r2SCAN predicts that ReRu2 (space group P63/mmc) has a density of 15.46 g/cm³, a mean distance to the nearest neighbour of 2.656 Å, a lattice constant a of 2.729 Å, a lattice constant c of 12.93 Å and a mean distance from the Re site to its 12 nearest neighbours of 2.692 Å.
r2SCAN predicts that La2Al3 (space group Cmce) has a shear modulus of 31.3 GPa, a Young's modulus of 79.7 GPa, a Poisson ratio of 0.27, a density of 4.64 g/cm³, a hydrostatic bulk modulus of 58.0 GPa and a universal anisotropy index of 0.19.
Boltzmann equation in PET-MAD, on a structure that the potential relaxed and DFT didn't gives CsW3Br3Cl4 (space group R3) (temperature: 300) a share of the lattice thermal conductivity that is tunnelling between modes at 300 K by the Boltzmann equation in a learned potential of 59.79 %, a share of the heat-carrying phonons' scattering that is by four-phonon collisions at 300 K by the Boltzmann equation in a learned potential of 19.3 %, a free path beyond which half of the heat is carried at 300 K by the Boltzmann equation in a learned potential of 7.5 nm, a lattice thermal conductivity along a at 300 K by the Boltzmann equation in a learned potential of 0.19 W/(m K), a lattice thermal conductivity along b at 300 K by the Boltzmann equation in a learned potential of 0.19 W/(m K) and a lattice thermal conductivity along c at 300 K by the Boltzmann equation in a learned potential of 0.14 W/(m K).
r2SCAN predicts that cubic perovskite strontium ferrate(IV) (+1.5% (110) biaxial strain) has a lowest optical phonon at the zone centre (negative if imaginary) of 149.8 cm⁻¹.
r2SCAN gives Sr5Ga (space group P4/mmm) (remark: doubtful) an electron-phonon coupling constant λ of 0.174.
r2SCAN gives Nb2CrSi2 (space group P4/mbm) a mean Bader basin volume (Nb) of 14.9 Å³, a mean Bader basin volume (Cr) of 12.7 Å³ and a mean Bader basin volume (Si) of 16.5 Å³.
r2SCAN+U predicts that NiCo2Mn3(PO4)6 (space group P1) has a hole mass (at 7° from [11−1]) of 14 m_e, a hole mass (at 20° from [1−10]) of 22 m_e and a hole mass (at 19° from c) of 33 m_e.
HSE06 predicts that an interstitial hydrogen atom (H_i) in TeSe5 (space group C2) has a transition level above valence band (+1/-1) of 0.78 eV and a transition level below conduction band (+1/-1) of 0.60 eV.